* GeV2O6 (P-1, No. 2): HSE06 hybrid DFT (remark: the magnetic order is undecided) net magnetic moment per formula unit 2.00 μB
* Li3CrMo2O6 (C2/m, No. 12): OFR2 (remark: not the ground state) magnetic moment 1.24 μB per formula unit
* InCr2BS6 (P2_1/c, No. 14): r2SCAN+rVV10 net moment 0.00 μB/formula unit
* RbNa2CeBr8 (P2/m, No. 10): r2SCAN+rVV10 net magnetic moment 0.00 μB/formula unit
* Tl4ZnB4O9 (C2, No. 5): r2SCAN meta-GGA magnetic moment 0.00 μB per formula unit
* MnSb2O4 (P4_2/mbc, No. 135): PBE+U net magnetic moment 0.00 μB/formula unit
* AlNbTe2 (P-3m1, No. 164): GGA-PBEsol net moment 0.00 μB per formula unit
* Bi2MnGaO6 (P1): r2SCAN+U+rVV10 total magnetic moment 4.0 μB/formula unit
* Cr5Ge (Cmmm): r2SCAN meta-GGA net moment 0.00 μB/formula unit
* Cs2MnSnCl6 (Fm-3m, No. 225): r2SCAN+U+rVV10 magnetic moment 0.00 μB/formula unit
* Sr3Pd2Bi3 (Cmcm, No. 63): r2SCAN+rVV10 total magnetic moment per formula unit 0.00 μB
* LiBO2 (Pmc2_1, No. 26): GGA-PBE total magnetic moment 0.00 μB/formula unit
* LaMgGeH (P-6m2, No. 187): HSE06 hybrid DFT net magnetic moment 0.00 μB per formula unit
* NaScSi2O6 (C2/c, No. 15): HSE06 hybrid DFT total magnetic moment per formula unit 0.00 μB
* SnSi23O48 (Cmmm, No. 65): r2SCAN0 total magnetic moment 0.00 μB per formula unit
* Ho2CTe (R-3m, No. 166): r2SCAN+rVV10 (remark: 4f moments left out) total magnetic moment 0.00 μB/formula unit